Calculated properties

DFT (r2SCAN) predicts that K₂NpTa₃O₁₂ (R3̄m, rhombohedral) has a Ta–O nearest-neighbor distance of 1.96 Å, a Np–O nearest-neighbor distance of 2.01 Å and a K–O nearest-neighbor distance of 3.02 Å. DFT (r2SCAN) gives Pt₂GaGe (Pmmn, orthorhombic) a Pt–Ge nearest-neighbor distance of 2.55 Å and a Pt–Ga nearest-neighbor distance of 2.60 Å.